DFT results

DFT-HSE06 predicts that monoclinic Ca2Ni3O8 (space group C2/m) has a theoretical smallest direct gap of 2.70 eV. DFT-HSE06 gives monoclinic Sr2ZnBiAs (space group P2_1/m) a theoretical smallest direct gap of 0.65 eV, a theoretical Eg^SOC of 0.47 eV and a theoretical lowest direct energy gap with spin–orbit effects of 0.47 eV. DFT-HSE06 predicts that rhombohedral SrReCl6 (space group R-3) has a theoretical smallest direct gap of 2.95 eV. DFT-HSE06 gives hexagonal SrNiO3 (space group P63/mmc) a theoretical smallest direct gap of 3.21 eV and a theoretical Eg^SOC of 3.04 eV. DFT-HSE06 gives trigonal KAgMnBr6 (space group P312) a theoretical smallest direct gap of 0.69 eV. r2SCAN+rVV10 gives triclinic C13H9N3O6S2 (space group P-1) a theoretical smallest direct gap of 1.67 eV. DFT-HSE06 predicts that pyroxene NaGe2VO6 has a theoretical smallest direct gap of 3.35 eV and a theoretical Eg^SOC of 3.35 eV. G0W0 from r2SCAN gives orthorhombic CsBi3Se5 (space group Pnma) (using the r2SCAN-rVV10 relaxed structure) a theoretical smallest direct gap of 1.79 eV. r2SCAN+U+rVV10 predicts that Tl2CuCoO4 (space group Fddd) has a theoretical smallest direct gap of 0.76 eV and a theoretical Eg^SOC of 0.65 eV. HSE06+D3 gives trigonal Bi3Al3W2Se13 (space group P312) (spin polarization neglected) a theoretical smallest direct gap of 1.24 eV and a mass density of 6.81 g/cm³. DFT-HSE06 predicts that triclinic C20H26Cl6N6O4Pu (space group P-1) has a theoretical smallest direct gap of 2.71 eV, a theoretical Eg^SOC of 2.34 eV and a theoretical lowest direct energy gap with spin–orbit effects of 2.34 eV. DFT-HSE06 gives orthorhombic RbBiNb2O7 (space group Pmc2_1) a theoretical smallest direct gap of 4.17 eV, a theoretical Eg^SOC of 3.88 eV and a theoretical lowest direct energy gap with spin–orbit effects of 4.16 eV. DFT-HSE06 gives triclinic C10H12N2O4S (space group P-1) a theoretical smallest direct gap of 3.64 eV and a theoretical Eg^SOC of 3.54 eV. DFT-HSE06 gives tetragonal Tl2VO4(AsO4) (space group I-4) a theoretical smallest direct gap of 3.02 eV. DFT-HSE06 gives orthorhombic SrCuCmSe3 (space group Cmcm) a theoretical smallest direct gap of 2.20 eV and a theoretical Eg^SOC of 1.81 eV. DFT-HSE06 gives K3AmF8 (space group I4/mmm) a theoretical smallest direct gap of 2.51 eV. DFT-HSE06 predicts that RbLiHgS2 (space group I-4m2) has a theoretical smallest direct gap of 2.08 eV, a theoretical Eg^SOC of 2.07 eV and a theoretical lowest direct energy gap with spin–orbit effects of 2.07 eV. DFT-HSE06 predicts that cubic Cs2LiCr(CN)6 (space group Fm-3m) has a theoretical smallest direct gap of 4.66 eV. DFT-HSE06 predicts that a random alloy of Ti0.641Zr0.359S2 (space group P-3m1) has a theoretical smallest direct gap of 1.56 eV and a theoretical bowing parameter b of the energy gap of -0.27 eV. DFT-HSE06 predicts that rhombohedral Lu2GeBr2 (space group R-3m) has a theoretical smallest direct gap of 1.10 eV and a theoretical Eg^SOC of 0.47 eV. r2SCAN+U predicts that ZrTiVO6 (space group Pna21) has a theoretical smallest direct gap of 1.03 eV. DFT-HSE06 gives triclinic HgPSe2S (space group P-1) a theoretical smallest direct gap of 2.54 eV, a theoretical Eg^SOC of 2.14 eV and a theoretical lowest direct energy gap with spin–orbit effects of 2.54 eV. r2SCAN+rVV10 gives triclinic C18H16BrFO2 (space group P1) a theoretical smallest direct gap of 4.12 eV. DFT-HSE06 predicts that monoclinic TlBrF (space group Pm) has a theoretical smallest direct gap of 2.80 eV.